DFT results

compound; symmetry; system; method; result
PtVO₄(100) surface; I4₁md, No. 109; on: cation; r²SCAN+U; "adsorption energy of CO on a metal or metalloid ion -1.30 eV; adsorption energy of H2O on a metal or metalloid ion -0.88 eV; adsorption energy of CO on a metal or metalloid ion less that of H2O -0.41 eV"
Mg₉V₁₀O₂₄(001) surface; P1̄, No. 2; -; r²SCAN+U; adsorption energy of CO on a metal or metalloid ion -1.31 eV